First-principles data

| formula | space group | system | theory | remark | result |
|---|---|---|---|---|---|
| V3Mo2 | R-3m | - | PET-OMat-S (machine-learned potential) | - | bulk modulus B 206 GPa |
| ZrTiZnIn intermetallic | No. 99 | - | HISS | - | cell volume per atom 18.6 A^3/atom |
| BaNbO₂N | No. 99 | - | r²SCAN | - | nearest-neighbour bond length d(Nb–N) 1.80 Å; nearest-neighbour bond length d(Nb–O) 2.05 Å; nearest-neighbour bond length d(Ba–O) 2.82 Å |
| PbSnTe₂ (lead tin telluride) | No. 123 | p-type conduction | r2SCAN+SOC | The undoped crystal's own electrons and holes change the coefficient by 10 μV/K or more up to 10¹⁹ per cm³ at 300 K, up to 10¹⁹ at 600 K and up to 10²⁰ at 900 K, and the second set's often at heavier doping and lower temperature too. Those values hang on the gap, and on giving electrons and holes the same relaxation time. r2SCAN usually makes a gap too narrow. HSE06 gives these bands a gap of 0.04 eV | Seebeck coefficient α for a doping density of 1e+20/cm³ at 300 K 53 uV/K; Seebeck coefficient α for a doping density of 1e+21/cm³ at 300 K 41 uV/K |